Simulation summary

formula & space group & system & functional & remark & result \\
\hline
MoRu$_{2}$Co & P-6m2 & (11-20) surface, 4.0 Å thick & PBEsol+DMFT & - & Sommerfeld parameter γ 53.64 mJ/(mol K²) \\
BiHfS3 & Pnma & - & r2SCAN+rVV10 & - & distance to the convex hull 146 meV atom⁻¹; cohesive energy per atom 4.78 eV/atom; density of states at the Fermi level 0.27 per eV per atom; band-structure Sommerfeld coefficient γ$_{band}$ 3.20 mJ/(mol K²); crystal density 5.80 g/cm³; heat of formation with spin-orbit effects included -1.064 eV/atom \\
Zr$_{10}$Sn$_{7}$ & P-31m & - & r²SCAN & - & distance to the convex hull 4 meV atom⁻¹; cohesive energy per atom 5.33 eV/atom; density of states at the Fermi level 0.55 per eV per atom; band-structure Sommerfeld coefficient γ$_{band}$ 21.9 mJ/(mol K²); crystal density 7.50 g/cm³; heat of formation with spin-orbit effects included -0.640 eV/atom \\
TaRu$_{5}$Si$_{4}$ & P4/mmm & +1.5% isotropic strain within the (110) plane & PBEsol+DMFT & - & Sommerfeld parameter γ 8.05 mJ/(mol K²) \\
ordered SrMgGe$_{0.5}$Si$_{0.5}$ & P4mm & - & r²SCAN & - & distance to the convex hull 0.0 meV atom⁻¹; cohesive energy per atom 3.15 eV/atom; density of states at the Fermi level 0.03 per eV per atom; band-structure Sommerfeld coefficient γ$_{band}$ 0.18 mJ/(mol K²); crystal density 3.46 g/cm³ \\
Y2MnFeGe2C & Cm & - & r²SCAN & - & distance to the convex hull 15 meV atom⁻¹; cohesive energy per atom 5.11 eV/atom; density of states at the Fermi level 0.41 per eV per atom; band-structure Sommerfeld coefficient γ$_{band}$ 6.72 mJ/(mol K²); crystal density 6.26 g/cm³ \\
amorphous P9Se51Te40 & - & - & r2SCAN+rVV10 & a learned potential made the glass & S$_{vib}$ at T = 300 K 5.47 k_B per atom; zero-point energy 23.6 meV atom⁻¹ \\
Ba$_{4}$Pd$_{3}$NbO$_{12}$ & R-3m & - & r²SCAN & - & distance to the convex hull 25 meV atom⁻¹; cohesive energy per atom 5.13 eV/atom; density of states at the Fermi level 0.18 per eV per atom; band-structure Sommerfeld coefficient γ$_{band}$ 8.4 mJ/(mol K²); crystal density 6.78 g/cm³ \\
ordered NbW$_{0.8}$Mo$_{0.2}$ & P4/mmm & - & r²SCAN & - & distance to the convex hull 23 meV atom⁻¹; cohesive energy per atom 7.02 eV/atom; density of states at the Fermi level 0.58 per eV per atom; band-structure Sommerfeld coefficient γ$_{band}$ 2.72 mJ/(mol K²); crystal density 12.83 g/cm³; heat of formation with spin-orbit effects included -0.040 eV/atom \\
PbCu$_{2}$MnCl$_{8}$ & P-1 & - & r2SCAN+U+rVV10 & - & distance to the convex hull 105 meV atom⁻¹; density of states at the Fermi level 0.31 per eV per atom; band-structure Sommerfeld coefficient γ$_{band}$ 8.8 mJ/(mol K²); crystal density 3.89 g/cm³; heat of formation with spin-orbit effects included -0.990 eV/atom \\
PtCo3B2 & Fmm2 & on the lattice of NiCo3B2 & PBEsol+DMFT & - & Sommerfeld parameter γ 30.858 mJ/(mol K²) \\
SrZnOSe & P6$_{3}$mc & - & r²SCAN & - & phonon contribution to the entropy (T = 50 K) 14.8 J/(mol K); phonon contribution to the entropy (T = 100 K) 45.2 J/(mol K); phonon contribution to the entropy (T = 200 K) 94.4 J/(mol K); phonon contribution to the entropy (T = 298 K) 128.8 J/(mol K); phonon contribution to the entropy (T = 600 K) 194.8 J/(mol K); phonon contribution to the entropy (T = 1000 K) 244.8 J/(mol K) \\
Cu$_{2}$CdGeS$_{4}$ & I-42m & - & r²SCAN & - & phonon contribution to the entropy (T = 50 K) 33.6 J/(mol K); phonon contribution to the entropy (T = 100 K) 91.2 J/(mol K); phonon contribution to the entropy (T = 200 K) 187.2 J/(mol K); phonon contribution to the entropy (T = 298 K) 256.0 J/(mol K); phonon contribution to the entropy (T = 600 K) 388.8 J/(mol K); phonon contribution to the entropy (T = 1000 K) 488.8 J/(mol K) \\
Ti8C & Fm-3m & double counting: fixed, bands: pbesol, kelvin: 600 & PBEsol+DMFT at 600 K with a fixed double counting & - & magnetic-ion character at the poorer band edge in DMFT, set to 0 if gapless or if a wide band determines the gap 0.00 %; electronic heat capacity coefficient by DMFT 27 mJ/(mol K²) \\
TaFeNi$_{2}$ & P4/mmm & - & PBEsol+DMFT & - & Sommerfeld parameter γ 24.708 mJ/(mol K²) \\
Ba$_{3}$Mn$_{2}$O$_{8}$ & R-3m & - & r2SCAN+U & - & constant-volume heat capacity at 50 K 74 J/(mol K); constant-volume heat capacity at 100 K 148 J/(mol K); constant-volume heat capacity at 200 K 221 J/(mol K); constant-volume heat capacity at 298 K 257 J/(mol K); constant-volume heat capacity at 600 K 302 J/(mol K); constant-volume heat capacity at 1000 K 316 J/(mol K) \\